First-principles data

Crystal; Space group; Method; Energy of adsorption of H2O (r²SCAN meta-GGA) [eV]; Energy of adsorption of NH3 (r²SCAN meta-GGA) [eV]; E_ads(H2O) − E_ads(NH3) (r2SCAN) [eV]
(001) Zr3Ru surface; P4/mmm; DFT-r2SCAN; -1.00; -1.06; 0.059